When K3PO4 (No. 62) is calculated with DFT (r2SCAN), the mean Bader basin volume (K) is 19.4 Å³, the mean Bader basin volume (P) is 2.9 Å³ and the mean Bader basin volume (O) is 17.6 Å³.
When Tl2GaTiCl6 (No. 2) is calculated with r²SCAN+U+rVV10, the mean Bader basin volume (Tl) is 32.0 Å³, the mean Bader basin volume (Ga) is 21.6 Å³, the mean Bader basin volume (Ti) is 9.5 Å³ and the mean Bader basin volume (Cl) is 29.3 Å³.
We ran DFT (r2SCAN) on La3IrIn2 (No. 65) and found that its mean Bader basin volume (La) is 26.1 Å³, its mean Bader basin volume (Ir) is 31.7 Å³ and its mean Bader basin volume (In) is 37.2 Å³.
When La8PtSn2 (C2/m) is calculated with DFT (r2SCAN), the mean Bader basin volume (La) is 30.1 Å³, the mean Bader basin volume (Pt) is 36.5 Å³ and the mean Bader basin volume (Sn) is 41.4 Å³.